Calculated properties

Calculations on MgY₂O₄ (Cmcm) with HSE06+BSE yield an E_b (lowest direct exciton) of 0.543 eV and a refractive index at 589 nm including excitonic effects of 2.070.
With DFT (r2SCAN), we obtain for LiWPt₆ (P4/mmm) a mean atomic volume of 15 Å³/atom.
Calculations on NiPtZn₆ (Fmmm) with DFT (r2SCAN) yield a calculated SOC-corrected band gap of 0.00 eV.
Calculations on Sr4AuGa3 (Pmm2) with DFT (r2SCAN) yield a mean Bader charge on strontium atoms of 1.29 e, a mean Bader charge on gold atoms of -1.64 e and a mean Bader charge on gallium atoms of -1.18 e.
Calculations on Ba₂MoN₂ (P-1) with r2SCAN+rVV10 yield a maximum local magnetic moment of 0.07 μB, a saturation magnetic polarisation J_s of 0.00 T, a Fermi-level spin polarization magnitude of 0.00 % and a magnetic energy difference ΔE = E_other − E_FM (lowest-energy other order) of -65 meV per magnetic atom.
With DFT (r2SCAN), we obtain for Mg3NbRh4 (I4/mmm) a V_zz at the Nb nucleus of 0.18 ×10²¹ V/m², a η_Q(Nb) of 0.00, an unsigned quadrupole coupling constant (QCC) of Nb of 1.41 MHz, a highest ν_NQR(Nb) of 0.235 MHz, a V_zz at the Rh nucleus of 3.73 ×10²¹ V/m² and a η_Q(Rh) of 0.80.
With r2SCAN+rVV10, we obtain for a (10-1)-oriented surface of PbSe₃ (P2₁/m) (terminated by Se over Se and Pb, from the bulk band edges) a surface electron affinity χ of 4.6 eV.
Calculations on NaCd₂AlS₄ (I-42m) with DFT (r2SCAN) yield a formation energy relative to the convex hull of 9 meV per atom, an E_coh of 3.43 eV atom⁻¹ and a theoretical density of 3.48 g/cc.